At the r2SCAN+rVV10 level, Nb$_2$TeS$_3$ (Pm) shows a main component V$_{zz}$ of the EFG tensor at Te of -15.0 ×10²¹ V/m² and a η$_Q$(Te) of 0.94.